DFT results

formula	space group	system	functional	remark	result
Zn₃Ga₂Se₆	No. 146	-	DFT (r2SCAN)	signs depend on the cell's orientation	ionic contribution to the electro-optic coefficient r33 -0.36 pm/V; ionic contribution to the electro-optic coefficient r51 0.32 pm/V; ionic contribution to the electro-optic coefficient r13 0.14 pm/V; ionic contribution to the electro-optic coefficient r11 0.23 pm/V; ionic contribution to the electro-optic coefficient r41 0.16 pm/V; ionic contribution to the electro-optic coefficient r22 -0.08 pm/V
Cs₂CoF₆ (cesium hexafluorocobaltate(IV))	No. 225	-	DFT (r2SCAN)	-	compression modulus 19 GPa
NbNi₁₄Zn	No. 123	-	DFT (r2SCAN)	-	cell volume per atom 11.1 Å³/atom
Ca₄Co₃C₅	No. 2	-	DFT (r2SCAN)	-	E above hull 60 meV/atom; atomisation energy per atom 5.18 eV atom⁻¹; density 3.48 g/cc
La₂NbIr₄Ge₃	No. 115	neutral germanium vacancy (4-fold site), 30-atom simulation cell, with respect to the elemental phases	PET-OMat-S (machine-learned potential)	-	formation enthalpy 2.95 eV
Hf₂Co₂Si	No. 65	-	DFT (r2SCAN)	-	total DOS at the Fermi energy calculated with SOC 0.67 per eV per atom; atomisation energy per atom including spin-orbit effects 5.58 eV atom⁻¹
Hg₄Ti₆Ta₄O₂₅ (100)	No. 5	-	r²SCAN+U	-	surface formation energy 0.56 J/m2
C₁₁H₁₂O₅S	No. 2	-	r²SCAN+rVV10 shifted to the HSE06 gap	-	589 nm refractive index along an indicatrix axis inclined at 57° to a 1.58; 589 nm refractive index along an indicatrix axis inclined at 35° to a 1.78; principal index of refraction at λ = 589 nm with vibration direction 31° from c 1.88